Computed values

We ran r²SCAN on monoclinic Pd2Pt3Al2 (space group C2/m) and found that its ΔE_hull is 97 meV/atom, its atomization energy per atom is 5.33 eV atom⁻¹, its N(E_F) is 0.47 per eV per atom, its bare Sommerfeld coefficient is 7.77 mJ/(mol K²), its calculated density is 13.58 g/cc and its SOC-corrected formation energy is -0.674 eV atom⁻¹.

We ran r²SCAN on cubic Y3Co4Al4 (space group I-43m) and found that its ΔE_hull is 67 meV/atom, its atomization energy per atom is 4.49 eV atom⁻¹, its N(E_F) is 0.71 per eV per atom, its bare Sommerfeld coefficient is 18.3 mJ/(mol K²) and its calculated density is 5.25 g/cc.

When orthorhombic LiNi3Ge (space group Cmcm) is calculated with r²SCAN, the ΔE_hull is 35 meV/atom, the atomization energy per atom is 4.11 eV atom⁻¹, the N(E_F) is 0.45 per eV per atom, the bare Sommerfeld coefficient is 5.35 mJ/(mol K²) and the calculated density is 7.79 g/cc.

When tetragonal Sr2MnIr4Ge3 (space group P-4m2) is calculated with r²SCAN, the ΔE_hull is 22 meV/atom, the atomization energy per atom is 5.34 eV atom⁻¹, the N(E_F) is 0.34 per eV per atom, the bare Sommerfeld coefficient is 8.0 mJ/(mol K²), the calculated density is 10.79 g/cc and the SOC-corrected formation energy is -0.619 eV atom⁻¹.